First-principles data

According to r2SCAN+D4, Ag3BiS3 (R-3) has a total magnetic moment per atom of 0.00 μB per atom.
According to GGA-PBE, C15 LaMg2 (Fd-3m) has a total magnetic moment per atom of 0.00 μB per atom.